[r²SCAN+rVV10] Fm-3m Rh₂P(100)/Pm-3m RbCaF₃(100) interface, coincidence cell 2: closest atomic contact across the interface = 2.40 Å, interface dipole = 2.47 eV
[r²SCAN+rVV10] I4₁md NbAs(001)/P2₁3 RuSi(100) interface: closest atomic contact across the interface = 2.54 Å
[r²SCAN+rVV10] Fm-3m CoSi2(111) on R-3 ZnTiO3(0001): closest atomic contact across the interface = 1.78 Å, interface dipole = 1.56 eV
[r²SCAN+rVV10] P-3m1 Ta₂C(0001)/Imma MgB₇(001) interface: closest atomic contact across the interface = 2.25 Å, interface dipole = 1.09 eV
[r²SCAN+rVV10] Cmcm CaTi2O4(001) on Fm-3m PbSe(100): closest atomic contact across the interface = 2.96 Å
[r²SCAN+rVV10] Pm-3n Nb3Ge(110) on Fd-3m La2Hf2O7(110): closest atomic contact across the interface = 2.09 Å, interface dipole = 1.12 eV
[r²SCAN+rVV10] Fd-3m HfW2(100) on Pnma BaCO3(101): closest atomic contact across the interface = 2.12 Å, interface dipole = 1.44 eV
[r²SCAN+rVV10] P6₃/mcm Sc₅Si₃(0001)/P-3m1 CaI₂(0001) interface: closest atomic contact across the interface = 3.19 Å, interface dipole = -0.516 eV
[r²SCAN+rVV10] I-42d SiO₂(001)/P4₂/mnm ZnSb₂O₆(100) interface: closest atomic contact across the interface = 1.67 Å
[r²SCAN+rVV10] Ia-3 Sc₂O₃(100)/I-42d SiO₂(001) interface, coincidence cell 2: closest atomic contact across the interface = 1.61 Å
[r²SCAN+rVV10] P4/mmm FePd(100) on P6/mmm Li3N(10-10): closest atomic contact across the interface = 1.90 Å, interface dipole = 3.04 eV
[r²SCAN+rVV10] P2₁/m Ta₂Se₃(10-1)/I-42m NiSi₃P₄(100) interface: closest atomic contact across the interface = 2.57 Å, interface dipole = -0.712 eV
[r²SCAN+rVV10] P6₃/mmc PtSb(10-11)/C2/c Y₂SiO₅(10-1) interface: closest atomic contact across the interface = 2.16 Å, interface dipole = 0.294 eV
[r²SCAN+rVV10] P63/mmc Ru(10-11) on R-3c Al2O3(11-23), fit 2: closest atomic contact across the interface = 2.13 Å, interface dipole = 1.23 eV
[r²SCAN+rVV10] Fm-3m ScB₁₂(111)/P6₃/mmc Pt₂Si₃(0001) interface: closest atomic contact across the interface = 2.06 Å
[r²SCAN+rVV10] I4/mmm Gd2BiO2(001) on Fd-3m ZnGa2O4(100): closest atomic contact across the interface = 2.25 Å